Computed values

crystal & space group & case & method & electronic permittivity, as AMSET was given it \\
\hline
Ge2SeS & Pmc21 & temperature: 900, bands: hse06, carriers: electrons, doping: 19 & perturbation theory (r2SCAN) & 11.8 \\
monoclinic GaTe & #12 & - & perturbation theory (r2SCAN) & 8.7 \\
orthorhombic CuAgB$_{2}$Se$_{4}$ & #17 & temperature: 900, bands: hse06, carriers: electrons, doping: 19 & perturbation theory (r2SCAN) & 8.5 \\